Simulation summary

According to r2SCAN+rVV10, orthorhombic Ba2MnScSe5 (space group Cmc21) (remark: metallic, and in good metals electrons carry most of the heat) has a Pugh ratio (K/G) of 2.25, a compressional wave velocity of 3.63 km s⁻¹, a transverse acoustic velocity of 1.92 km s⁻¹, a Debye velocity of 2.14 km s⁻¹, a Debye temperature of 211 K and a minimal lattice thermal conductivity (k_min) of 0.45 W/(m K).

At the DFT (r2SCAN) level, Pt12AlSn3 (space group P4/mmm) (remark: metallic, and in good metals electrons carry most of the heat) shows a Pugh ratio (K/G) of 3.07, a compressional wave velocity of 4.28 km s⁻¹, a transverse acoustic velocity of 2.04 km s⁻¹, a Debye velocity of 2.30 km s⁻¹, a Debye temperature of 272 K and a minimal lattice thermal conductivity (k_min) of 0.74 W/(m K).

According to r2SCAN+U, trigonal BiCoRhO6 (space group P312) (remark: metallic, and in good metals electrons carry most of the heat) has a Pugh ratio (K/G) of 1.56, a compressional wave velocity of 5.45 km s⁻¹, a transverse acoustic velocity of 3.20 km s⁻¹, a Debye velocity of 3.55 km s⁻¹, a Debye temperature of 471 K and a minimal lattice thermal conductivity (k_min) of 1.3 W/(m K).

According to DFT (r2SCAN), tetragonal Sr2AgAu4Ga3 (space group P-4m2) (remark: metallic, and in good metals electrons carry most of the heat) has a Pugh ratio (K/G) of 4.87, a compressional wave velocity of 3.15 km s⁻¹, a transverse acoustic velocity of 1.27 km s⁻¹, a Debye velocity of 1.43 km s⁻¹, a Debye temperature of 153 K and a minimal lattice thermal conductivity (k_min) of 0.40 W/(m K).

At the DFT (r2SCAN) level, orthorhombic trimanganese carbide (Mn3C) (space group Pnma) (remark: metallic, and in good metals electrons carry most of the heat) shows a Pugh ratio (K/G) of 1.34, a compressional wave velocity of 5.80 km s⁻¹, a transverse acoustic velocity of 3.55 km s⁻¹, a Debye velocity of 3.91 km s⁻¹, a Debye temperature of 528 K and a minimal lattice thermal conductivity (k_min) of 1.5 W/(m K).

At the DFT (r2SCAN) level, tetragonal Sr2MgRh3As4 (space group P-4m2) (remark: metallic, and in good metals electrons carry most of the heat) shows a Pugh ratio (K/G) of 2.48, a compressional wave velocity of 4.70 km s⁻¹, a transverse acoustic velocity of 2.41 km s⁻¹, a Debye velocity of 2.70 km s⁻¹, a Debye temperature of 297 K and a minimal lattice thermal conductivity (k_min) of 0.73 W/(m K).

According to DFT (r2SCAN), hexagonal ScMn3Ge2 (space group P63/mmc) (remark: metallic, and in good metals electrons carry most of the heat) has a Pugh ratio (K/G) of 2.81, a compressional wave velocity of 4.60 km s⁻¹, a transverse acoustic velocity of 2.26 km s⁻¹, a Debye velocity of 2.54 km s⁻¹, a Debye temperature of 298 K and a minimal lattice thermal conductivity (k_min) of 0.79 W/(m K).

According to DFT (r2SCAN), cubic TiCoPtAl (space group F-43m) (remark: metallic, and in good metals electrons carry most of the heat) has a Pugh ratio (K/G) of 2.09, a compressional wave velocity of 5.62 km s⁻¹, a transverse acoustic velocity of 3.04 km s⁻¹, a Debye velocity of 3.39 km s⁻¹, a Debye temperature of 419 K and a minimal lattice thermal conductivity (k_min) of 1.1 W/(m K).

According to DFT (r2SCAN), Sr2CoGaN (space group P4/mmm) (remark: metallic, and in good metals electrons carry most of the heat) has a Pugh ratio (K/G) of 1.68, a compressional wave velocity of 4.67 km s⁻¹, a transverse acoustic velocity of 2.69 km s⁻¹, a Debye velocity of 2.98 km s⁻¹, a Debye temperature of 319 K and a minimal lattice thermal conductivity (k_min) of 0.72 W/(m K).

At the DFT (r2SCAN) level, triclinic Ba3Si2B6O16 (space group P-1) shows a Pugh ratio (K/G) of 1.71, a compressional wave velocity of 6.04 km s⁻¹, a transverse acoustic velocity of 3.46 km s⁻¹, a Debye velocity of 3.85 km s⁻¹, a Debye temperature of 507 K and a minimal lattice thermal conductivity (k_min) of 1.4 W/(m K).

According to DFT (r2SCAN), CuMnS4 (space group P21/c) (remark: metallic, and in good metals electrons carry most of the heat) has a Pugh ratio (K/G) of 1.91, a compressional wave velocity of 5.65 km s⁻¹, a transverse acoustic velocity of 3.14 km s⁻¹, a Debye velocity of 3.50 km s⁻¹, a Debye temperature of 404 K and a minimal lattice thermal conductivity (k_min) of 1.0 W/(m K).

According to DFT (r2SCAN), cubic Ni4InSe8 (space group F-43m) (remark: metallic, and in good metals electrons carry most of the heat) has a Pugh ratio (K/G) of 2.54, a compressional wave velocity of 3.96 km s⁻¹, a transverse acoustic velocity of 2.01 km s⁻¹, a Debye velocity of 2.25 km s⁻¹, a Debye temperature of 242 K and a minimal lattice thermal conductivity (k_min) of 0.58 W/(m K).

According to DFT (r2SCAN), LaSc4Zn5 (space group P4/mmm) (remark: metallic, and in good metals electrons carry most of the heat) has a Pugh ratio (K/G) of 1.81, a compressional wave velocity of 4.85 km s⁻¹, a transverse acoustic velocity of 2.73 km s⁻¹, a Debye velocity of 3.04 km s⁻¹, a Debye temperature of 335 K and a minimal lattice thermal conductivity (k_min) of 0.78 W/(m K).

According to DFT (r2SCAN), cubic Ir6Sn2B (space group Fm-3m) (remark: metallic, and in good metals electrons carry most of the heat) has a Pugh ratio (K/G) of 2.20, a compressional wave velocity of 5.00 km s⁻¹, a transverse acoustic velocity of 2.66 km s⁻¹, a Debye velocity of 2.97 km s⁻¹, a Debye temperature of 362 K and a minimal lattice thermal conductivity (k_min) of 0.96 W/(m K).

At the DFT (r2SCAN) level, Sr2Rh4GaAs3 (space group P-4m2) (remark: metallic, and in good metals electrons carry most of the heat) shows a Pugh ratio (K/G) of 2.71, a compressional wave velocity of 4.78 km s⁻¹, a transverse acoustic velocity of 2.38 km s⁻¹, a Debye velocity of 2.67 km s⁻¹, a Debye temperature of 300 K and a minimal lattice thermal conductivity (k_min) of 0.76 W/(m K).

According to DFT (r2SCAN), CeCoGa (space group C2/m) (remark: metallic, and in good metals electrons carry most of the heat) has a Pugh ratio (K/G) of 1.90, a compressional wave velocity of 4.35 km s⁻¹, a transverse acoustic velocity of 2.42 km s⁻¹, a Debye velocity of 2.69 km s⁻¹, a Debye temperature of 305 K and a minimal lattice thermal conductivity (k_min) of 0.74 W/(m K).

According to DFT (r2SCAN), BaCeN2 (space group P63/mmc) has a Pugh ratio (K/G) of 2.60, a compressional wave velocity of 5.00 km s⁻¹, a transverse acoustic velocity of 2.52 km s⁻¹, a Debye velocity of 2.82 km s⁻¹, a Debye temperature of 318 K and a minimal lattice thermal conductivity (k_min) of 0.80 W/(m K).

According to DFT (r2SCAN), orthorhombic NbRu6Al5 (space group Cmmm) (remark: metallic, and in good metals electrons carry most of the heat) has a Pugh ratio (K/G) of 1.95, a compressional wave velocity of 6.76 km s⁻¹, a transverse acoustic velocity of 3.73 km s⁻¹, a Debye velocity of 4.16 km s⁻¹, a Debye temperature of 517 K and a minimal lattice thermal conductivity (k_min) of 1.4 W/(m K).

According to r2SCAN+U, monoclinic Ca3YV4O12 (space group Pm) (remark: metallic, and in good metals electrons carry most of the heat) has a Pugh ratio (K/G) of 1.86, a compressional wave velocity of 8.48 km s⁻¹, a transverse acoustic velocity of 4.74 km s⁻¹, a Debye velocity of 5.28 km s⁻¹, a Debye temperature of 710 K and a minimal lattice thermal conductivity (k_min) of 2.0 W/(m K).

At the DFT (r2SCAN) level, orthorhombic Ti6RuZn5 (space group Cmmm) (remark: metallic, and in good metals electrons carry most of the heat) shows a Pugh ratio (K/G) of 2.14, a compressional wave velocity of 5.87 km s⁻¹, a transverse acoustic velocity of 3.15 km s⁻¹, a Debye velocity of 3.52 km s⁻¹, a Debye temperature of 424 K and a minimal lattice thermal conductivity (k_min) of 1.1 W/(m K).

According to r2SCAN+rVV10, hexagonal Ba3Ir (space group P63/mcm) (remark: metallic, and in good metals electrons carry most of the heat) has a Pugh ratio (K/G) of 1.80, a compressional wave velocity of 1.79 km s⁻¹, a transverse acoustic velocity of 1.01 km s⁻¹, a Debye velocity of 1.12 km s⁻¹, a Debye temperature of 91 K and a minimal lattice thermal conductivity (k_min) of 0.16 W/(m K).

According to DFT (r2SCAN), tetragonal Ag(BF4)F (space group P4/n) has a Pugh ratio (K/G) of 2.73, a compressional wave velocity of 3.65 km s⁻¹, a transverse acoustic velocity of 1.81 km s⁻¹, a Debye velocity of 2.03 km s⁻¹, a Debye temperature of 260 K and a minimal lattice thermal conductivity (k_min) of 0.75 W/(m K).

According to DFT (r2SCAN), hexagonal ScIrIn (space group P-62m) (remark: metallic, and in good metals electrons carry most of the heat) has a Pugh ratio (K/G) of 2.85, a compressional wave velocity of 4.34 km s⁻¹, a transverse acoustic velocity of 2.12 km s⁻¹, a Debye velocity of 2.39 km s⁻¹, a Debye temperature of 268 K and a minimal lattice thermal conductivity (k_min) of 0.68 W/(m K).

According to DFT (r2SCAN), cubic Ba2OsO6 (space group Fm-3m) has a Pugh ratio (K/G) of 2.43, a compressional wave velocity of 3.84 km s⁻¹, a transverse acoustic velocity of 1.98 km s⁻¹, a Debye velocity of 2.21 km s⁻¹, a Debye temperature of 265 K and a minimal lattice thermal conductivity (k_min) of 0.70 W/(m K).